First-principles data

1. LaAg₂Al₄ (space group Cmmm): r²SCAN interband contribution to ε2 at 0.5 eV 87, interband contribution to ε2 at 0.75 eV 58, interband contribution to ε2 at 1 eV 39, interband contribution to ε2 at 1.25 eV 31, interband contribution to ε2 at 1.5 eV 29, interband contribution to ε2 at 2 eV 20
2. Ca₂MgIr₃ (space group P6₃/mmc): r²SCAN interband contribution to ε2 at 0.5 eV 45, interband contribution to ε2 at 0.75 eV 40, interband contribution to ε2 at 1 eV 42, interband contribution to ε2 at 1.25 eV 48, interband contribution to ε2 at 1.5 eV 25, interband contribution to ε2 at 2 eV 13
3. Sr₄AlSn₃ (space group Pmm2): r²SCAN interband contribution to ε2 at 0.5 eV 5.3, interband contribution to ε2 at 0.75 eV 6.3, interband contribution to ε2 at 1 eV 10, interband contribution to ε2 at 1.25 eV 9.7, interband contribution to ε2 at 1.5 eV 11, interband contribution to ε2 at 2 eV 13
4. Y₃Mg₃AgAl₂ (space group P-62m): r²SCAN interband contribution to ε2 at 0.5 eV 71, interband contribution to ε2 at 0.75 eV 40, interband contribution to ε2 at 1 eV 35, interband contribution to ε2 at 1.25 eV 30, interband contribution to ε2 at 1.5 eV 27, interband contribution to ε2 at 2 eV 21
5. Rh₂InSi (space group Cmcm): r²SCAN interband contribution to ε2 at 3 eV 8.9, interband contribution to ε2 at 5 eV 8.6
6. Th₂MgRuTl (space group P2₁/m): r²SCAN interband contribution to ε2 at 0.5 eV 77, interband contribution to ε2 at 0.75 eV 53, interband contribution to ε2 at 1 eV 43, interband contribution to ε2 at 1.25 eV 39, interband contribution to ε2 at 1.5 eV 33, interband contribution to ε2 at 2 eV 24
7. Sc (space group Fm-3m): r²SCAN interband contribution to ε2 at 0.5 eV 22, interband contribution to ε2 at 0.75 eV 32, interband contribution to ε2 at 1 eV 28, interband contribution to ε2 at 1.25 eV 26, interband contribution to ε2 at 1.5 eV 17, interband contribution to ε2 at 2 eV 11
8. Sr₃Ag₂Ge₄ (space group C2/m): r²SCAN interband contribution to ε2 at 0.5 eV 19, interband contribution to ε2 at 0.75 eV 16, interband contribution to ε2 at 1 eV 19, interband contribution to ε2 at 1.25 eV 12, interband contribution to ε2 at 1.5 eV 13, interband contribution to ε2 at 2 eV 12
9. HfZr2IrAu2Al3 (space group Amm2): r²SCAN interband contribution to ε2 at 3 eV 14, interband contribution to ε2 at 5 eV 9.6
10. ordered Sr₀.₇₅Ca₀.₂₅Sn₃ (space group P4/mmm): r²SCAN interband contribution to ε2 at 0.5 eV 182, interband contribution to ε2 at 0.75 eV 122, interband contribution to ε2 at 1 eV 85, interband contribution to ε2 at 1.25 eV 48, interband contribution to ε2 at 1.5 eV 38, interband contribution to ε2 at 2 eV 18
11. YSc₆S₈ (space group Fm-3m): r²SCAN interband contribution to ε2 at 3 eV 1.4, interband contribution to ε2 at 5 eV 6.6
12. NiIrSe4 (space group C2/m): r2SCAN+rVV10 interband contribution to ε2 at 0.5 eV 41, interband contribution to ε2 at 0.75 eV 38, interband contribution to ε2 at 1 eV 35, interband contribution to ε2 at 1.25 eV 25, interband contribution to ε2 at 1.5 eV 21, interband contribution to ε2 at 2 eV 14
13. UAuGe (space group P63/mmc): r²SCAN interband contribution to ε2 at 3 eV 11, interband contribution to ε2 at 5 eV 9.5
14. ZnC (space group P63/mmc): r2SCAN+rVV10 interband contribution to ε2 at 0.5 eV 12, interband contribution to ε2 at 0.75 eV 14, interband contribution to ε2 at 1 eV 5.8, interband contribution to ε2 at 1.25 eV 4.6, interband contribution to ε2 at 1.5 eV 4.0, interband contribution to ε2 at 2 eV 5.5
15. Sc2ZnSn (space group P4/mmm): r²SCAN interband contribution to ε2 at 0.5 eV 30, interband contribution to ε2 at 0.75 eV 20, interband contribution to ε2 at 1 eV 25, interband contribution to ε2 at 1.25 eV 22, interband contribution to ε2 at 1.5 eV 17, interband contribution to ε2 at 2 eV 13
16. KAmS₂ (space group R-3m): r2SCAN+rVV10 interband contribution to ε2 at 3 eV 2.3, interband contribution to ε2 at 5 eV 4.3
17. Y2ScMg (space group P4/mmm): r²SCAN interband contribution to ε2 at 0.5 eV 82, interband contribution to ε2 at 0.75 eV 42, interband contribution to ε2 at 1 eV 31, interband contribution to ε2 at 1.25 eV 21, interband contribution to ε2 at 1.5 eV 15, interband contribution to ε2 at 2 eV 14
18. BaMgIrIn2 (space group P4/mmm): r²SCAN interband contribution to ε2 at 3 eV 17, interband contribution to ε2 at 5 eV 5.0
19. CaIrGe₂Si (space group I4mm): r²SCAN interband contribution to ε2 at 3 eV 14, interband contribution to ε2 at 5 eV 8.6
20. CaNiSi₂ (space group P6₃/mmc): r²SCAN interband contribution to ε2 at 3 eV 9.6, interband contribution to ε2 at 5 eV 9.2
21. La₂Cu₅Al₅ (space group Pmmm): r²SCAN interband contribution to ε2 at 3 eV 13, interband contribution to ε2 at 5 eV 9.2
22. VRhSb (space group F-43m): r²SCAN interband contribution to ε2 at 0.5 eV 45, interband contribution to ε2 at 0.75 eV 20, interband contribution to ε2 at 1 eV 12, interband contribution to ε2 at 1.25 eV 20, interband contribution to ε2 at 1.5 eV 13, interband contribution to ε2 at 2 eV 13
23. Ca₂Pd₂Au (space group C2/c): r²SCAN interband contribution to ε2 at 3 eV 8.4, interband contribution to ε2 at 5 eV 5.7
24. SrCuZn (space group P-6m2): r²SCAN interband contribution to ε2 at 3 eV 4.6, interband contribution to ε2 at 5 eV 2.0
25. Sc₂IrPt₃Si₄ (space group P-4m2): r²SCAN interband contribution to ε2 at 3 eV 15, interband contribution to ε2 at 5 eV 8.4
26. CrCoRuGa (space group F-43m): r²SCAN interband contribution to ε2 at 0.5 eV 28, interband contribution to ε2 at 0.75 eV 37, interband contribution to ε2 at 1 eV 42, interband contribution to ε2 at 1.25 eV 40, interband contribution to ε2 at 1.5 eV 41, interband contribution to ε2 at 2 eV 32
27. SrAg (space group Pnma): r²SCAN interband contribution to ε2 at 0.5 eV 60, interband contribution to ε2 at 0.75 eV 47, interband contribution to ε2 at 1 eV 29, interband contribution to ε2 at 1.25 eV 17, interband contribution to ε2 at 1.5 eV 12, interband contribution to ε2 at 2 eV 8.3
28. Cu2Au3Zn (space group Cmmm): r²SCAN interband contribution to ε2 at 0.5 eV 39, interband contribution to ε2 at 0.75 eV 16, interband contribution to ε2 at 1 eV 6.6, interband contribution to ε2 at 1.25 eV 3.2, interband contribution to ε2 at 1.5 eV 1.9, interband contribution to ε2 at 2 eV 2.7
29. Cs3Cu8Se6 (space group C2/m): r²SCAN interband contribution to ε2 at 0.5 eV 2.6, interband contribution to ε2 at 0.75 eV 1.4, interband contribution to ε2 at 1 eV 0.99, interband contribution to ε2 at 1.25 eV 0.63, interband contribution to ε2 at 1.5 eV 1.4, interband contribution to ε2 at 2 eV 2.6
30. MnFe₂Rh (space group I-4m2): r²SCAN interband contribution to ε2 at 3 eV 19, interband contribution to ε2 at 5 eV 7.1
31. YAgGa₂ (space group Cmcm): r²SCAN interband contribution to ε2 at 0.5 eV 27, interband contribution to ε2 at 0.75 eV 42, interband contribution to ε2 at 1 eV 26, interband contribution to ε2 at 1.25 eV 23, interband contribution to ε2 at 1.5 eV 28, interband contribution to ε2 at 2 eV 21
32. Mg2PdAl6 (space group P-3m1): r²SCAN interband contribution to ε2 at 3 eV 15, interband contribution to ε2 at 5 eV 4.0